First-principles data

r2SCAN predicts that Mn2Co4AlSb in I41/amd has a modulus of rigidity (G) of 108 GPa and an elastic modulus of 272 GPa. r²SCAN+rVV10 predicts that the (01-1) surface of C18H10Cl8CuF4N2S2 in P-1 (ending in H over Cl) has an outward relaxation of surface H atoms relative to the slab center of -0.06 Å. r2SCAN predicts that Y3ScSe4 in Cmmm has a hyperbolic window width of 0.00 eV and a mean ε2 over 800–2500 nm (interband only, no Drude term) of 3.5. LAK gives a Re dopant on an Al site (Re(Al)) (site 2 of 2) in D022 vanadium trialuminide (1 in 27) (remark: doubtful: it includes the strain energy of another functional's geometry) a ΔE_sub of 1.43 eV.